glassy germanium-antimony-selenium-sulfur (39 at.% Ge, 25 at.% Sb, 15 at.% Se and 21 at.% S) / r²SCAN with HSE06's shift (remark: a learned potential made the glass; this method failed a lab check: Tauc gap, between like materials) / calculated Tauc gap: 0.629 eV